SmCuSn(10-10) surface (space group P63mc, #186), top layer CuSn, then 2 Sm by r2SCAN meta-GGA → outward relaxation of surface Cu atoms relative to the slab center -0.23 angstrom, outward relaxation of surface Sn atoms relative to the slab center 0.02 angstrom
La8Bi5Te (space group I-4, #82) by r2SCAN+rVV10 → resistivity–mean free path product along the worst axis 43.6 ×10⁻¹⁶ Ω m², current spin polarization -9 %
amorphous Si92O8 at 2.261 g/cm³ by r2SCAN with HSE06's shift (remark: a learned potential made the glass; this method failed a lab check: refractive index) → real part of the refractive index at 633 nm 4.087
CuPdTeO6 (space group C2/c, #15), at 300 K by r2SCAN meta-GGA → phonon frequency below which 50% of the heat is carried 74 cm-1, phonon frequency below which 90% of the heat is carried 188 cm-1
La2YInC (space group P4/mmm, #123) by r2SCAN meta-GGA → resistivity–mean free path product along the worst axis 74.6 ×10⁻¹⁶ Ω m²
ScGa2AlN4 (space group Cmmm, #65), +2% biaxial strain in the (010) plane by DFT (PBEsol) → softest optical mode frequency at q = 0 (negative if unstable) 124.2 cm-1
SrHgSn (space group P63mc, #186) by PBEsol+SOC → electron–phonon coupling constant λ 0.17, share of the total EPC constant due to the three lowest-frequency phonon branches 32 %, T_c 0.00 K, superconducting critical temperature T_c (anisotropic calculation) 0.00 K, electronic heat capacity coefficient renormalised by electron-phonon coupling 1.1 mJ/(K² mol of formula units), spin-summed density of states at the Fermi energy 0.13 per eV per atom
glassy Ni0.52W0.36N0.12 by r2SCAN meta-GGA (remark: a learned potential made the glass) → material density 13.347 g cm⁻³, per-atom formation energy 0.117 eV/atom